Calculated properties

Cu2InAlSe2S2 (space group P1), at 300 K by r2SCAN -> lattice thermal conductivity 5.0 W/(m K), isotopically pure lattice thermal conductivity 5.1 W/(m K), lattice thermal conductivity in 100 nm grains 2.1 W/(m K), lattice thermal diffusivity 2.8 mm²/s, isochoric heat capacity 1.78 MJ/(m³ K), heat capacity weighted anharmonic linewidth percent of frequency 2.8
monoclinic Sr₂Ti₄O₉F₂ (space group No. 12), at T = 300 K by r2SCAN -> lattice thermal conductivity 2.5 W/(m K), isotopically pure lattice thermal conductivity 2.5 W/(m K), lattice thermal conductivity in 100 nm grains 2.2 W/(m K), lattice thermal diffusivity 0.96 mm²/s, isochoric heat capacity 2.62 MJ/(m³ K), heat capacity weighted anharmonic linewidth percent of frequency 4.6